We ran hybrid DFT (HSE06) on Be1 Cd1 Ge1 O2 S2 [C2] and found that its volume of the conventional unit cell is 224.9 Å³ and its number of atoms in the cell is 14.
We ran r2SCAN+rVV10 on yttrium monosulfide (YS) [P4mm] and found that its cell volume V is 661.5 Å³ and its number of formula units Z is 15.
We ran DFT-PBEsol on bis-boronic acid (H$_{4}$B$_{2}$O$_{4}$) [P2$_{1}$/c] and found that its unit cell volume is 382.8 Å³ and its number of formula units Z is 4.
We ran DFT-PBE on Sc2InN3 [P3m1] and found that its cell volume (6 atoms) is 90.94 Å³.
When tetragonal indium monotelluride [I4/mcm] is calculated with DFT (r2SCAN), the unit cell volume is 533.0 Å³ and the number of formula units Z is 8.
We ran Stillinger-Weber (force field) on Cd2Hg2S2TeSe [Pm] and found that its conventional cell volume is 221.7 Å³, its number of atoms in the cell is 8 and its volume per atom is 27.71 Å³.
We ran HSE06+D3(BJ) on SbN2SeS [C2/m] and found that its unit cell volume (20 atoms) is 467.5 Å³.
We ran r2SCAN+U on Fe1 O5 P1 Ru1 [C2/c] and found that its unit cell volume is 363.2 Å³, its number of atoms in the cell is 32 and its volume per atom is 11.35 Å³.
When half-Heusler LuPtBi [F-43m] is calculated with DFT (r2SCAN), the cell volume is 290.3 Å³, the number of atoms in the cell is 12 and the volume per atom is 24.19 Å³.
We ran DFT (r2SCAN) on C4 Hf1 Nb2 W1 [Cm] and found that its unit cell volume is 180.1 Å³ and its number of atoms in the cell is 16.
When As3 Ga2 In1 [Imm2] is calculated with GFN1-xTB (tight binding), the volume of the conventional unit cell is 292.6 Å³, the number of atoms in the cell is 12 and the volume per atom is 24.38 Å³.
We ran DFT-PBE on spinel ZnCr$_{2}$Se$_{4}$ and found that its volume of the unit cell is 1189 Å³, its number of formula units Z is 8 and its volume per atom is 21.22 Å³.
We ran DFT-PBE on ordered SnSb$_{0.75}$As$_{0.25}$ [Pm$\bar{3}$m] and found that its conventional cell volume is 226.7 Å³ and its number of atoms in the cell is 8.
We ran OFR2 on ordered Ba$_{0.5}$Sr$_{0.5}$O$_{4}$ [C2] and found that its unit-cell volume is 259.0 Å³ and its number of atoms in the cell is 20.
When Al20 La1 Ti2 [Fd$\bar{3}$m] is calculated with DFT (r2SCAN), the volume of the conventional unit cell is 3146 Å³ and the number of formula units Z is 8.
When Co2 Pt3 Si10 [I4/mmm] is calculated with DFT (r2SCAN), the unit cell volume (30 atoms) is 433.0 Å³ and the volume per atom is 14.43 Å³.
When L21 CrCo$_{2}$Si is calculated with DFT-PBEsol, the unit cell volume is 172.5 Å³ and the number of formula units Z is 4.
When potassium metagermanate (K$_{2}$GeO$_{3}$) [C2/c] is calculated with MACE-MPA-0 (machine-learned potential), the volume of the unit cell (24 atoms) is 481.7 Å³.
When ordered In$_{0.5}$Al$_{0.5}$P$_{0.5}$Sb$_{0.5}$ [R3m] is calculated with r2SCAN0, the unit-cell volume (hexagonal axes, 24 atoms) is 647.0 Å³.
When KCu2FeV2O9 [Cmcm] is calculated with r2SCAN+U, the conventional cell volume is 902.4 Å³ and the number of atoms in the cell is 60.
When Au1 In1 Zr1 [P6$_{3}$/mmc] is calculated with DFT-PBEsol, the volume of the unit cell (Z = 2) is 119.8 Å³ and the volume per atom is 19.96 Å³.
When Pt1 Sb1 Se1 [P3m1] is calculated with DFT-PBEsol, the cell volume V is 63.98 Å³, the number of formula units Z is 1 and the volume per atom is 21.33 Å³.
When TaGaSi [Fdd2] is calculated with DFT (r2SCAN), the unit cell volume is 367.9 Å³ and the number of atoms in the cell is 24.
When 1T-TiSe2 [P-3m1] is calculated with r2SCAN+D3(BJ), the unit cell volume is 65.31 Å³ and the number of formula units Z is 1.
When Ge3 Pb1 Si8 [P3m1] is calculated with GFN1-xTB (tight binding), the cell volume V (12 atoms) is 287.8 Å³.
When Bi1 Na1 Te2 [R$\bar{3}$m] is calculated with r2SCAN+rVV10, the unit cell volume (hexagonal axes) is 387.5 Å³, the number of atoms in the cell is 12 and the volume per atom is 32.29 Å³.
When ordered Ba$_{0.5}$Sr$_{1.5}$TiGeO$_{6}$ [P4/mmm] is calculated with DFT (r2SCAN), the unit cell volume is 233.8 Å³ and the number of atoms in the cell is 20.
We ran r2SCAN+rVV10 on SnAs3 [R-3m] and found that its cell volume (hexagonal axes, 72 atoms) is 1863 Å³.
When Ag2ZnSiS2Se2 [Fmm2] is calculated with r2SCAN-L, the cell volume is 723.5 Å³ and the number of atoms in the cell is 32.
We ran DFT (r2SCAN) on Sc2Se [I4/mmm] and found that its volume of the unit cell (Z = 4) is 232.7 Å³ and its volume per atom is 19.39 Å³.
When Au2 Ga1 Mg1 Zn1 [P3m1] is calculated with r2SCAN+SOC, the conventional cell volume (Z = 1) is 90.42 Å³.
When CuAlSe2 [P42/m] is calculated with PET-OMAD-S (machine-learned potential), the conventional cell volume is 196.6 Å³ and the number of atoms in the cell is 8.